Calculated properties

r2SCAN meta-GGA gives CrMnIr$_4$Ga$_2$ [P4/mmm] a density of states at the Fermi energy of 0.40 per eV per atom.
r2SCAN+rVV10 predicts that Ag4AuTe5 [I4/m] has a density of states at the Fermi energy of 0.49 per eV per atom.
r2SCAN meta-GGA predicts that Ce$_5$Ru$_{19}$P$_{12}$ [P$\bar{6}$2m] has a density of states at the Fermi energy of 0.55 per eV per atom.
r2SCAN meta-GGA predicts that Zr2Ti4N3S3 [C2/c] has a density of states at the Fermi energy of 0.44 per eV per atom.